Computed values

Crystal, Space group, Method, Remark, Result
Ba5InGe2, #140, r²SCAN, -, abs(CQ) for Ge 47.6 MHz; highest pure quadrupole resonance frequency of germanium 7.93 MHz
melt-quenched amorphous Se0.66Ge0.22S0.07Te0.05, -, r2SCAN+rVV10, a learned potential made the glass; this method failed its lab check; its conductivities tend to be low, diffuson thermal conductivity (Allen-Feldman) at 300 K 0.132 W/(m K); thermal diffusivity (300 K) 0.105 mm²/s